Simulation summary

C₇H₆O₂S₅ in P2₁; r²SCAN+rVV10; mean electron mass 7.40 electron masses
wurtzite AlN in P63mc, Hf on Al's site next to a vacancy of N; DFT-HSE06; transition level above valence band (0/-1) 4.29 eV; transition level below conduction band (0/-1) 1.31 eV; transition level above valence band (-1/-2) 4.85 eV; transition level below conduction band (-1/-2) 0.75 eV
Y₃Ag₄AsS₈ in R3̄m; DFT-r2SCAN; bulk over shear modulus 4.15; longitudinal sound speed 4.29 km/s; transverse sound speed 1.83 km/s; mean sound speed 2.07 km/s; Debye temperature 224 K; minimum lattice thermal conductivity 0.58 W/(m K)
BiSb in R3̄c; r²SCAN+rVV10; density 7.75 g/cm³; energy above competing phases 62 meV/atom; cohesive energy 2.62 eV/atom; states at Fermi level 0.11 per eV per atom [measured: BiSb (R-3m): density = 8.392 g/cm³ (284.15 K, specific gravity of Bi-Sb alloy)]
C₁₀H₁₆Cl₃N₅Os in C2/c; r²SCAN+rVV10 shifted to the HSE06 gap; refractive index at long wavelengths 1.79; electronic permittivity 3.22; refractive index at 589 nm 1.84; birefringence at long wavelengths 0.091; birefringence at 589 nm 0.103; Abbe number 24
hexagonal WC (101̄1) on an orthorhombic Sn₂S₃ (001) substrate; r²SCAN+rVV10 (remark: this method failed a lab check: work of separation); work of separation 2.33 J/m²
InGaTe3 in P21/c; HSEsol+SOC; calculated band gap 1.10 eV
Rh5NiAl6 in Cmmm; DFT-PBEsol; volume 12.9 Å³ per atom
BaSrPd₂Tl₄ in Amm2; DFT-r2SCAN; nearest neighbours (Pd–Tl) 2.87 Å; nearest neighbours (Ba–Pd) 3.15 Å; nearest neighbours (Sr–Pd) 3.17 Å
Mn₂OF₃ in Imma; r²SCAN+U; energy of formation -2.64 eV per atom
Ba₃YPtRuO₉ in C2/m, at 600 K; DFT-r2SCAN; lattice thermal conductivity (a) 1.2 W/(m K); lattice thermal conductivity (b) 1.2 W/(m K); lattice thermal conductivity (c) 1.1 W/(m K)
NiTi₃S₆ in R3̄; DFT-r2SCAN; unscreened plasma energy of free electrons 2.05 eV; least unscreened plasma energy over polarisations 1.69 eV; lowest plasmon 21.12 eV; sunlight absorbed by an opaque piece 61 %; daylight through a 10 nm film 42 %; width of hyperbolic range 0.00 eV
La₂ScAu₂ in P4/mbm; DFT-r2SCAN; bulk modulus 68 GPa
HfTa₂Co₉ in P3̄m1; DFT-r2SCAN; energy of formation -0.07 eV per atom
Hf₃Zr₃Os₄Hg₃ in R3m; DFT-r2SCAN; density 14.62 g/cm³; energy above competing phases 219 meV/atom; cohesive energy 5.70 eV/atom; states at Fermi level 0.62 per eV per atom
KGeAs in P6₃mc; DFT-HSE06; calculated least direct gap 0.94 eV
Cr₃WSb₈ in P422; optB88-vdW; net moment 0.74 μB per atom
In2O3 in Cmc21, +3% biaxial strain in the (001) plane; DFT (LDA); mean electron mass 0.25 electron masses [measured: unstrained In2O3 (Ia-3): electron mass = 0.3 m_e (crystalline)]
Cu₃F₈ in P2₁/c; DFT-r2SCAN; energy above hull 20 meV/atom; cohesive energy 3.39 eV/atom; density 4.43 g/cm³
Y6GaTe3Se2 in C2/m; r²SCAN+rVV10; permittivity at 633 nm (ε1) 2.1; permittivity at 633 nm (ε2) 7.1
MgZnO₂ in C2/m, -3% biaxial strain in the (001) plane; DFT-r2SCAN; mean electron mass 0.31 electron masses
Zr8AlIn3 in Imm2; DFT-PBEsol; energy of formation -0.32 eV per atom
Ba₂LuO₄ in I4/mmm; DFT-r2SCAN; bulk over shear modulus 2.08; longitudinal sound speed 4.78 km/s; transverse sound speed 2.59 km/s; mean sound speed 2.89 km/s; Debye temperature 331 K; minimum lattice thermal conductivity 0.82 W/(m K)
La₂AuCu₄Si₃ in C222, Ge-for-Si substitution (5-fold site), 1 in 9; PET-OMAD-S (machine-learned potential) (remark: doubtful: it relaxed to a cell whose proportions differ from the given one's by over 8%); substitution energy 0.00 eV